Computed values

Calculations on K2AsP2 [Fddd] with optB86b-vdW yield a cell volume V of 2314 Å³ and a number of atoms in the cell of 80.
With r2SCAN+rVV10, we obtain for Cs₂Cu₂TiSe₄ [P4₂/mcm] a cell volume V of 483.7 Å³ and a number of atoms in the cell of 18.
With rev-vdW-DF2, we obtain for SrCaP4O8 [Cm] a cell volume V (28 atoms) of 438.7 Å³.
Calculations on MnPtIn [P6₃/mmc] with r²SCAN yield a cell volume V (6 atoms) of 104.4 Å³.
With HSE06, we obtain for Rb₂Zn₅O₆ [P4̄m2] a cell volume V (Z = 1) of 191.8 Å³ and a volume per atom of 14.75 Å³.
Calculations on CrN₂ [P6₃/mmc] with mBEEF yield a cell volume V (Z = 2) of 46.81 Å³.
With PBE, we obtain for Ga₃AlSb₄ [P3m1] a cell volume V (8 atoms) of 240.6 Å³ and a volume per atom of 30.07 Å³.
Calculations on Ag3BiTe4 [Pmn21] with PET-MAD-S 1.6 (machine-learned potential) yield a cell volume V of 548.8 Å³ and a number of atoms in the cell of 16.
Calculations on Ba6HfTe4S6 [P-3] with r2SCAN+rVV10 yield a cell volume V of 538.7 Å³ and a number of atoms in the cell of 17.
With r2SCAN+rVV10, we obtain for MgBeCd₂Te₄ [Cm] a cell volume V (Z = 2) of 495.5 Å³.
With PET-OMAD-S (machine-learned potential), we obtain for θ-TaN [P6̄m2] a cell volume V of 21.26 Å³ and a number of atoms in the cell of 2.
Calculations on SrZn₂Ge₂ [P4/nmm] with PET-OMat-S (machine-learned potential) yield a cell volume V of 209.3 Å³ and a number of atoms in the cell of 10.
With optB88-vdW, we obtain for 312 MAX phase Ti₃GeC₂ a cell volume V of 148.2 Å³, a number of formula units Z of 2 and a volume per atom of 12.35 Å³.
With PBE, we obtain for La₃IrSi [Pmc2₁] a cell volume V (10 atoms) of 271.8 Å³.
With r2SCAN+rVV10, we obtain for KZr₄In₃ [P4̄m2] a cell volume V (16 atoms) of 455.5 Å³.
Calculations on Mo₂CSi [P6₃/mmc] with HSE06 yield a cell volume V of 100.8 Å³ and a number of atoms in the cell of 8.
With HSE06, we obtain for NiCu₂Si [I4/mmm] a cell volume V of 90.89 Å³ and a number of atoms in the cell of 8.
With r²SCAN, we obtain for Ga₃AlPSb₃ [Cm] a cell volume V of 425.8 Å³ and a number of formula units Z of 2.
With rev-vdW-DF2, we obtain for HfSnSe₄ [P2₁/m] a cell volume V (Z = 2) of 310.4 Å³.
With LDA, we obtain for K₂MnH₆ [Fm3̄m] a cell volume V of 481.1 Å³ and a number of formula units Z of 4.
Calculations on Tc₂Al [I4/mmm] with r²SCAN yield a cell volume V of 83.43 Å³, a number of formula units Z of 2 and a volume per atom of 13.90 Å³.
Calculations on KLaTi₂O₆ [Pmm2] with PBEsol yield a cell volume V (Z = 1) of 117.8 Å³.
Calculations on SrCuInS3 [Cmcm] with r²SCAN yield a cell volume V (24 atoms) of 500.2 Å³ and a volume per atom of 20.84 Å³.
Calculations on Pb₄HgSTe₄ [R3m] with PET-OMAD-S (machine-learned potential) yield a cell volume V (hexagonal axes) of 915.3 Å³ and a number of formula units Z of 3.